{"formula": "BiIn2Au2", "sg": "P3m1", "xc": "r2SCAN", "D_calc [g/cm³]": 10.89, "average nearest-neighbor distance [Å]": 2.844, "lattice parameter a [Å]": 4.491, "c [Å]": 7.268, "mean distance between the bismuth site and the 6 closest atoms [Å]": 3.061}